Computed values

Within PET-MAD-S 1.6 (machine-learned potential), BaLaPd2 in P4/mmm, tetragonal is found to have a bulk modulus of 48 GPa.
Experiment gives SnP (Fm-3m) a density of 5.86 g/cm³ (NaCl type, high-pressure phase quenched to ambient, powder X-ray diffraction). Within r2SCAN+rVV10, NaCl-type SnP is found to have a density of 5.87 g/cm³, an energy above competing phases of 23 meV/atom, a cohesive energy of 3.55 eV/atom and a states at Fermi level of 0.30 per eV per atom.